Simulation summary

crystal & space group & functional & donor level depth E_C − E_D (hydrogenic model) [meV] & hydrogenic donor radius [Å] & total (electronic + ionic) dielectric constant ε_0 for screening of a point charge \\
\hline
Na2AgP & No. 63 & r2SCAN & 25.8 & 17.7 & 15.8 \\
LiHg2GaS4 & Pmn21 & r2SCAN & 17.7 & 31.5 & 13.0 \\
Sr-åkermanite (strontium magnesium disilicate) & No. 113 & r2SCAN & 161.9 & 6.2 & 7.8 \\
TiSn6O8 & No. 82 & r2SCAN+rVV10 & 46.9 & 10.5 & 14.8 \\
Sr3Pb4Cu2S8 & No. 2 & r2SCAN & 1.1 & 86.3 & 77.4 \\